Q: What does PBEsol give for orthorhombic PtZrSi2 (space group Pmn2_1, #31)?
A: The volume of the conventional unit cell is 123.8 Å³ and the number of formula units Z is 2.

Task: estimate the r2SCAN result for rhombohedral Zn2Mg3S5 (space group R-3m, #166).
Answer: volume of the conventional unit cell (hexagonal axes) 512.0 Å³ and number of formula units Z 3

Q: What does r2SCAN give for Fe3Ni (space group P63/mmc)?
A: The volume of the conventional unit cell (Z = 2) is 94.32 Å³ and the volume per atom is 11.79 Å³.

Q: What does GFN1-xTB (tight binding) give for hcp Ir (space group P63/mmc)?
A: The volume of the conventional unit cell (2 atoms) is 30.87 Å³.

Q: What does GFN1-xTB (tight binding) give for monoclinic ZnPb5Se6 (space group C2/m, #12)?
A: The volume of the conventional unit cell (Z = 2) is 616.2 Å³.

Task: estimate the PET-OMat-S (machine-learned potential) result for LaTaO4 (space group P2/c).
Answer: volume of the conventional unit cell 168.6 Å³ and number of formula units Z 2

Q: What does rVV10 give for CsCl-type AgY?
A: The volume of the conventional unit cell (Z = 1) is 48.78 Å³ and the volume per atom is 24.39 Å³.

Task: estimate the PBEsol result for HfTi4W5 (space group P4/mmm).
Answer: volume of the conventional unit cell 159.8 Å³ and number of formula units Z 1